Task: estimate the r2SCAN result for samarium ruthenium germanide (Sm<sub>3</sub>Ru<sub>2</sub>Ge<sub>2</sub>) (space group Pbcm, no. 57).
Answer: states at the Fermi level 0.34 per eV per atom

Task: estimate the r2SCAN+rVV10 result for BaSnP (space group P4/nmm).
Answer: states at the Fermi level 0.34 per eV per atom

Task: estimate the r2SCAN result for the Mg-Pt-Ga compound MgPtGa<sub>4</sub> (space group Cmcm, no. 63).
Answer: states at the Fermi level 0.26 per eV per atom

Q: What does r2SCAN give for the Hf-Zr-Nb compound HfZr<sub>6</sub>Nb (space group Amm2, no. 38)?
A: The states at the Fermi level is 0.86 per eV per atom.

Q: What does r2SCAN give for the La-Y compound LaY<sub>2</sub> (space group C2/m, no. 12)?
A: The states at the Fermi level is 0.96 per eV per atom.

Task: estimate the r2SCAN result for the Zn-Ga compound Zn<sub>3</sub>Ga (space group Pm-3m, no. 221).
Answer: states at the Fermi level 0.28 per eV per atom

Task: estimate the r2SCAN result for the La-Au-Al compound LaAu<sub>2</sub>Al<sub>4</sub> (space group Pnma, no. 62).
Answer: states at the Fermi level 0.24 per eV per atom

Q: What does r2SCAN give for CrIrP (space group Pnma)?
A: The states at the Fermi level is 0.054 per eV per atom.

Task: estimate the r2SCAN result for the Ni-Zn-Sn compound Ni<sub>5</sub>Zn<sub>2</sub>Sn (space group I4/mmm, no. 139).
Answer: states at the Fermi level 0.46 per eV per atom

Q: What does r2SCAN give for VPd5Al (space group P4/mmm)?
A: The states at the Fermi level is 0.35 per eV per atom.

Task: estimate the r2SCAN+rVV10 result for TlSe-type InGaSe<sub>2</sub> (space group I4/mcm, no. 140).
Answer: states at the Fermi level 0.070 per eV per atom

Q: What does r2SCAN give for calcium rhodium iridium nitride (Ca<sub>2</sub>RhIrN<sub>2</sub>) (space group Pmmm, no. 47)?
A: The states at the Fermi level is 0.39 per eV per atom.

Task: estimate the r2SCAN result for the Mg-Pd-Pt compound MgPdPt<sub>14</sub> (space group P4/mmm, no. 123).
Answer: states at the Fermi level 1.47 per eV per atom